[r2SCAN] W₂NbTa [Fm3̄m]: unit-cell volume = 269.5 Å³, number of atoms in the cell = 16, volume per atom = 16.85 Å³
[PBEsol] Cs2PbSnI6 [P4/mmm]: unit-cell volume (10 atoms) = 472.9 Å³
[r²SCAN+rVV10] Al₆HgZr₆C₉Sb₂ [R3̄m]: unit-cell volume (hexagonal axes) = 1058 Å³, number of formula units Z = 3
[PBEsol] V3P [Pm-3n]: unit-cell volume (8 atoms) = 95.39 Å³